Compound & Space group & System & measured & Functional & Remark & Result \\
\hline
LaHI2 & P63/mmc & - & - & r2SCAN+rVV10 & - & density 5.44 g/cm³; energy above competing phases -69 meV/atom; cohesive energy 3.88 eV/atom \\
Bi2Te & P-3m1 & - & - & r2SCAN+D4 & - & density 8.74 g/cm³; energy above competing phases 80 meV/atom \\
CsGaH4 & F-43m & - & - & r2SCAN meta-GGA & - & density 2.793 g/cm³; mean distance to the nearest neighbour 1.870 Å; lattice constant a 7.892 Å; mean distance from the Ga site to its 4 nearest neighbours 1.585 Å \\
Bi$_{7}$Se$_{10}$ & R3 & non-spin-polarized & - & r2SCAN+rVV10 & - & density 7.44 g/cm³; cohesive energy 3.02 eV/atom \\
amorphous Si67Zr18Al15 oxide & - & - & - & r2SCAN+rVV10 & a learned potential made the glass & density 2.79 g/cm³ \\
amorphous In50Sn50 oxide & - & - & - & r2SCAN+rVV10 & a learned potential made the glass & density 6.786 g/cm³; Young's modulus 115.496 GPa; mean coordination of the cations 5.782; mean bond length 2.111 Å; formation energy -1.772 eV/atom \\
elpasolite GaKRb$_{2}$F$_{6}$ & Fm$\bar{3}$m & - & - & r2SCAN meta-GGA & - & density 3.85 g/cm³; energy above competing phases -16 meV/atom; cohesive energy 4.11 eV/atom \\
CsICl$_{2}$ & R$\bar{3}$m & - & density = 3.86 g/cm³ & r2SCAN meta-GGA & - & density 3.79 g/cm³; energy above competing phases -41 meV/atom; cohesive energy 2.45 eV/atom \\
La2Mo2Te5 & C2/m & - & - & r2SCAN+rVV10 & - & density 6.84 g/cm³; energy above competing phases 35 meV/atom; cohesive energy 4.79 eV/atom; states at Fermi level 0.07 per eV per atom \\
HgBiBaKO$_{6}$ & F$\bar{4}$3m & - & - & r2SCAN meta-GGA & - & density 7.54 g/cm³; energy above competing phases 194 meV/atom; cohesive energy 3.44 eV/atom; states at Fermi level 0.29 per eV per atom \\
a-InWO$_{x}$ (In:W = 88:12) & - & - & - & r2SCAN+rVV10 & a learned potential made the glass & density 6.99 g/cm³ \\
U4Ir7Be6 & Im-3m & - & - & r2SCAN meta-GGA & - & density 15.13 g/cm³; energy above competing phases 168 meV/atom; cohesive energy 6.04 eV/atom; states at Fermi level 0.63 per eV per atom \\
CuCF$_{6}$ & P2$_{1}$ & - & - & r2SCAN+rVV10 & - & density 3.23 g/cm³; energy above competing phases 13 meV/atom; cohesive energy 4.10 eV/atom \\
Sn$_{8}$Te$_{7}$Se & R3m & - & - & r2SCAN+rVV10 & - & density 6.34 g/cm³; energy above competing phases 10 meV/atom; cohesive energy 3.30 eV/atom; states at Fermi level 0.00 per eV per atom \\
amorphous Si68Y25Al7 oxide & - & - & - & a learned potential & - & density 2.967 g/cm³; number density 69.848 atoms/nm³; mean coordination of the cations 4.585 \\
Sc$_{6}$HfC$_{2}$N$_{10}$ & C2/m & - & - & r2SCAN meta-GGA & - & density 4.28 g/cm³; energy above competing phases 69 meV/atom; cohesive energy 6.50 eV/atom \\
WCo4Pd5 & Cmmm & - & - & r2SCAN meta-GGA & - & density 11.78 g/cm³; energy above competing phases 116 meV/atom; cohesive energy 4.68 eV/atom; states at Fermi level 0.77 per eV per atom \\
a-Si$_{0.52}$Ge$_{0.48}$O$_{2}$ & - & - & - & r2SCAN+rVV10 & a learned potential made the glass & density 2.854 g/cm³; Young's modulus 53.880 GPa; mean coordination of the cations 4.015; mean bond length 1.683 Å; formation energy -2.349 eV/atom \\
Ta$_{6}$O & C2/m & - & - & r2SCAN meta-GGA & - & density 16.06 g/cm³; energy above competing phases 9 meV/atom; cohesive energy 7.85 eV/atom; states at Fermi level 0.52 per eV per atom \\
TiGe & Pnma & no spin & TiGe (orthorhombic, Pmm2): density = 5.86 g/cm³ & r2SCAN meta-GGA & - & density 6.28 g/cm³; cohesive energy 4.91 eV/atom; states at Fermi level 0.218 per eV per atom \\
K$_{2}$S$_{2}$O$_{7}$ & C2/c & - & density = 2.512 g/cm³ (monoclinic) & r2SCAN meta-GGA & - & density 2.58 g/cm³; energy above competing phases -61 meV/atom; cohesive energy 4.31 eV/atom \\
CoVB$_{8}$ & P2$_{1}$/c & - & - & r2SCAN meta-GGA & - & density 4.36 g/cm³; energy above competing phases 121 meV/atom; cohesive energy 6.07 eV/atom; states at Fermi level 0.20 per eV per atom \\
MoHf$_{3}$N$_{6}$ & R3 & - & - & r2SCAN meta-GGA & - & density 9.70 g/cm³; energy above competing phases 109 meV/atom; cohesive energy 6.68 eV/atom \\
SnZn$_{2}$GePAs$_{3}$ & P1 & - & - & HSE06 hybrid DFT & - & density 5.120 g/cm³; mean distance to the nearest neighbour 2.420 Å; lattice constant a 5.727 Å; lattice constant b 5.744 Å; lattice constant c 6.981 Å; mean distance from Ge to its 4 nearest neighbours 2.423 Å \\